First-principles data

Calculations on CsFeMoO5 (Pnma) (double counting: following, kelvin: 600) with r2SCAN+DMFT at 600 K yield a magnetic ions' share of the states at the poorer edge of the gap by DMFT, taken as 0 if there is no gap or a wide band sets it of 7 %.

Calculations on Sc5Co2Pd4Sn2Sb3 (I-4m2) (double counting: fixed, bands: pbesol, kelvin: 600) with PBEsol+DMFT at 600 K with a fixed double counting yield a magnetic ions' share of the states at the poorer edge of the gap by DMFT, taken as 0 if there is no gap or a wide band sets it of 0.00 %.

Calculations on FeCo14Ga (Cmmm) with r2SCAN+DMFT at 600 K with a fixed double counting yield a magnetic ions' share of the states at the poorer edge of the gap by DMFT, taken as 0 if there is no gap or a wide band sets it of 0.00 % and a mean lasting moment of the Fe atoms by DMFT of 2.39 μB.

With r2SCAN+DMFT at 600 K with a fixed double counting, we obtain for TiTaFe6 (R-3m) (double counting: fixed, bands: r2scan, kelvin: 600) a magnetic ions' share of the states at the poorer edge of the gap by DMFT, taken as 0 if there is no gap or a wide band sets it of 0.00 %.

Calculations on Fe3Ni4Zn (P4/mmm) (double counting: fixed, bands: r2scan, kelvin: 600) with r2SCAN+DMFT at 600 K with a fixed double counting yield a magnetic ions' share of the states at the poorer edge of the gap by DMFT, taken as 0 if there is no gap or a wide band sets it of 0.00 % and a mean lasting moment of the Fe atoms by DMFT of 2.17 μB.

Calculations on ZrVMo (Imma) with r2SCAN+DMFT at 600 K with a fixed double counting yield a magnetic ions' share of the states at the poorer edge of the gap by DMFT, taken as 0 if there is no gap or a wide band sets it of 0.00 %.

With r2SCAN+DMFT at 600 K with a fixed double counting, we obtain for Co9Al (P4/m) (double counting: fixed, bands: r2scan, kelvin: 600) a magnetic ions' share of the states at the poorer edge of the gap by DMFT, taken as 0 if there is no gap or a wide band sets it of 0.00 % and a mean lasting moment of the Co atoms by DMFT of 0.87 μB.

Calculations on Sr2GdCu3O7 (Pmmm) with r2SCAN+DMFT at 600 K yield a magnetic ions' share of the states at the poorer edge of the gap by DMFT, taken as 0 if there is no gap or a wide band sets it of 0.00 %.

With r2SCAN+DMFT at 600 K with a fixed double counting, we obtain for Pr3Co3Ga (Cmcm) (double counting: fixed, bands: r2scan, kelvin: 600) (remark: 4f levels left out) a magnetic ions' share of the states at the poorer edge of the gap by DMFT, taken as 0 if there is no gap or a wide band sets it of 0.00 %.

With r2SCAN+DMFT at 600 K with no U on the anions and a fixed double counting, we obtain for Ba2YCu4O8 (Cmmm) (double counting: fixed, bands: r2scan, kelvin: 600) a magnetic ions' share of the states at the poorer edge of the gap by DMFT, taken as 0 if there is no gap or a wide band sets it of 0.00 %.

Calculations on NbMnBe2 (R-3m) (double counting: fixed, bands: r2scan, kelvin: 600) with r2SCAN+DMFT at 600 K with a fixed double counting yield a magnetic ions' share of the states at the poorer edge of the gap by DMFT, taken as 0 if there is no gap or a wide band sets it of 0.00 %.

Calculations on La4Pd3Pb4 (R3) with PBEsol+DMFT at 600 K with a fixed double counting yield a magnetic ions' share of the states at the poorer edge of the gap by DMFT, taken as 0 if there is no gap or a wide band sets it of 0.00 %.

With r2SCAN+DMFT at 600 K with a fixed double counting, we obtain for Nb2Mn (P42/mnm) (double counting: fixed, bands: r2scan, kelvin: 600) a magnetic ions' share of the states at the poorer edge of the gap by DMFT, taken as 0 if there is no gap or a wide band sets it of 0.00 %.

Calculations on NiPd5Se (P4/mmm) (u: 4.9, double counting: fixed, bands: r2scan, kelvin: 600) with r2SCAN+DMFT at 600 K with U = 4.9 eV and a fixed double counting yield a magnetic ions' share of the states at the poorer edge of the gap by DMFT, taken as 0 if there is no gap or a wide band sets it of 0.00 %.

With PBEsol+DMFT at 600 K, we obtain for Mg5Ta3N8 (R-3m) a magnetic ions' share of the states at the poorer edge of the gap by DMFT, taken as 0 if there is no gap or a wide band sets it of 0.00 %.

With PBEsol+DMFT at 600 K with U = 5.6 eV and a fixed double counting, we obtain for LiFe6Ge4 (R-3m) (u: 5.6, double counting: fixed, bands: pbesol, kelvin: 600) a magnetic ions' share of the states at the poorer edge of the gap by DMFT, taken as 0 if there is no gap or a wide band sets it of 0.00 %.

With PBEsol+DMFT at 600 K with a fixed double counting, we obtain for filled skutterudite LaFe4As12 (Im-3) a magnetic ions' share of the states at the poorer edge of the gap by DMFT, taken as 0 if there is no gap or a wide band sets it of 0.00 %.

Calculations on Mn3Ga2Al2 (C2/m) with PBEsol+DMFT at 600 K with a fixed double counting yield a magnetic ions' share of the states at the poorer edge of the gap by DMFT, taken as 0 if there is no gap or a wide band sets it of 0.00 % and a mean lasting moment of the Mn atoms by DMFT of 2.63 μB.

Calculations on LaTh3Fe8Ge8 (P4/mmm) (double counting: fixed, bands: pbesol, kelvin: 600) with PBEsol+DMFT at 600 K with a fixed double counting yield a magnetic ions' share of the states at the poorer edge of the gap by DMFT, taken as 0 if there is no gap or a wide band sets it of 0.00 %.

With PBEsol+DMFT at 600 K, we obtain for MgFe4O5 (C2221) a magnetic ions' share of the states at the poorer edge of the gap by DMFT, taken as 0 if there is no gap or a wide band sets it of 0.00 %.

Calculations on CdTi2Se4 (Fd-3m) (double counting: fixed, bands: r2scan, kelvin: 600) with r2SCAN+DMFT at 600 K with no U on the anions and a fixed double counting yield a magnetic ions' share of the states at the poorer edge of the gap by DMFT, taken as 0 if there is no gap or a wide band sets it of 0.00 %.

Calculations on Sc2Mn3Si (P63/mmc) (double counting: fixed, bands: r2scan, kelvin: 300) with r2SCAN+DMFT at 300 K with a fixed double counting yield a magnetic ions' share of the states at the poorer edge of the gap by DMFT, taken as 0 if there is no gap or a wide band sets it of 0.00 %.

Calculations on TmCoI (P-3m1) (double counting: following, kelvin: 600) with r2SCAN+DMFT at 600 K (remark: 4f levels left out) yield a magnetic ions' share of the states at the poorer edge of the gap by DMFT, taken as 0 if there is no gap or a wide band sets it of 0.00 %.

With PBEsol+DMFT at 600 K, we obtain for V7CrGa4N4 (P-3m1) a magnetic ions' share of the states at the poorer edge of the gap by DMFT, taken as 0 if there is no gap or a wide band sets it of 0.00 %.

With PBEsol+DMFT at 600 K with a fixed double counting, we obtain for ZnTi2Te4 (Fd-3m) (double counting: fixed, bands: pbesol, kelvin: 600) a magnetic ions' share of the states at the poorer edge of the gap by DMFT, taken as 0 if there is no gap or a wide band sets it of 0.00 %.

With r2SCAN+DMFT at 600 K with a fixed double counting, we obtain for Cu2MnGeTe4 (I-42m) a magnetic ions' share of the states at the poorer edge of the gap by DMFT, taken as 0 if there is no gap or a wide band sets it of 0.00 % and a mean lasting moment of the Mn atoms by DMFT of 4.46 μB.

With r2SCAN+DMFT at 600 K with a fixed double counting, we obtain for ThNb2C2 (C2/c) a magnetic ions' share of the states at the poorer edge of the gap by DMFT, taken as 0 if there is no gap or a wide band sets it of 0.00 %.

With r2SCAN+DMFT at 600 K with a fixed double counting, we obtain for LiNbFe2P2 (P21/m) (double counting: fixed, bands: r2scan, kelvin: 600) a magnetic ions' share of the states at the poorer edge of the gap by DMFT, taken as 0 if there is no gap or a wide band sets it of 0.00 %.

Calculations on Li6Ni2CuN3 (R-3) with r2SCAN+DMFT at 600 K with a fixed double counting yield a magnetic ions' share of the states at the poorer edge of the gap by DMFT, taken as 0 if there is no gap or a wide band sets it of 0.00 %.

With r2SCAN+DMFT at 600 K, we obtain for Ti6N5 (C2/m) a magnetic ions' share of the states at the poorer edge of the gap by DMFT, taken as 0 if there is no gap or a wide band sets it of 0.00 %.

Calculations on Ti7CrGa4 (P63/mmc) (double counting: fixed, bands: pbesol, kelvin: 600) with PBEsol+DMFT at 600 K with a fixed double counting yield a magnetic ions' share of the states at the poorer edge of the gap by DMFT, taken as 0 if there is no gap or a wide band sets it of 0.00 %.

Calculations on MnB2 (R-3m) (double counting: fixed, bands: r2scan, kelvin: 600) with r2SCAN+DMFT at 600 K with a fixed double counting yield a magnetic ions' share of the states at the poorer edge of the gap by DMFT, taken as 0 if there is no gap or a wide band sets it of 0.00 %.